First-principles data

Ca2AlTaO6 (P2_1/c), conduction-band electrons by HSE06+SOC → maximum power factor divided by relaxation time at 300 K with a Seebeck coefficient magnitude of at least 100 μV/K 8.9 ×10¹⁰ W/(m K² s)
Tl2CdGeTe4 (I-42m), electrons by r2SCAN+SOC (remark: The undoped crystal's own electrons and holes change the coefficient by 10 μV/K or more up to 10¹⁸ per cm³ at 600 K and up to 10¹⁹ at 900 K, and the second set's often at heavier doping and lower temperature too. Those values hang on the gap, and on giving electrons and holes the same relaxation time. r2SCAN usually makes a gap too narrow. HSE06 gives these bands a gap of 0.59 eV) → maximum power factor per unit relaxation time (PF/τ) at 300 K 12 ×10¹⁰ W/(m K² s), maximum power factor per unit relaxation time (PF/τ) at 600 K 32 ×10¹⁰ W/(m K² s), maximum power factor per unit relaxation time (PF/τ) at 900 K 48 ×10¹⁰ W/(m K² s)